Calculated properties

Calculations on IrNbSi (#62) with PET-MAD-S 1.6 (machine-learned potential) yield a unit cell volume (Z = 4) of 176.8 Å³. With r2SCAN, we obtain for CaCo4Be2B2 (P-4) a unit-cell volume of 194.4 Å³ and a number of atoms in the cell of 18. With r2SCAN, we obtain for Ag₅Al₃ (#12) a unit cell volume (16 atoms) of 263.5 Å³. With r2SCAN+rVV10, we obtain for C11H19NO6 (P21) a unit cell volume of 612.7 Å³, a number of atoms in the cell of 74 and a volume per atom of 8.280 Å³. With r2SCAN, we obtain for SrCaWO5 (P1) a volume of the unit cell of 129.7 Å³ and a number of formula units Z of 1. With PBEsol, we obtain for GeO₁₂Si₄Sn (#5) a cell volume V of 489.0 Å³ and a number of atoms in the cell of 36. With MACE-MPA-0 (machine-learned potential), we obtain for AuCu₃Ni₂ (#123) a cell volume of 75.94 Å³ and a number of formula units Z of 1. With r2SCAN+D4, we obtain for fcc Al a volume of the conventional unit cell of 62.87 Å³, a number of atoms in the cell of 4 and a volume per atom of 15.72 Å³. Calculations on GePbSi₂Sn₄ (#8) with r2SCAN+SOC yield a unit-cell volume of 478.0 Å³ and a number of atoms in the cell of 16. Calculations on NiSi₂Zr (#123) with PET-OMat-S (machine-learned potential) yield a unit cell volume of 58.24 Å³, a number of atoms in the cell of 4 and a volume per atom of 14.56 Å³. With r2SCAN+rVV10, we obtain for B₂Ba₂PbS₆ (#12) a unit cell volume of 540.8 Å³, a number of formula units Z of 2 and a volume per atom of 24.58 Å³. Calculations on ClI₂Tl₃ (#15) with r2SCAN+rVV10 yield a cell volume V (24 atoms) of 919.4 Å³. Calculations on AlCuNiZr (#216) with r2SCAN yield a cell volume of 231.3 Å³ and a number of formula units Z of 4. With rev-vdW-DF2, we obtain for H₂SSi (#8) a volume of the unit cell (Z = 2) of 144.1 Å³. Calculations on O₅SSc₂Sr₃ (#123) with PET-MAD-S 1.6 (machine-learned potential) yield a unit cell volume of 177.8 Å³, a number of formula units Z of 1 and a volume per atom of 16.16 Å³. With rev-vdW-DF2, we obtain for Cl₆CrMn (#146) a unit-cell volume (hexagonal axes) of 527.8 Å³, a number of formula units Z of 3 and a volume per atom of 21.99 Å³.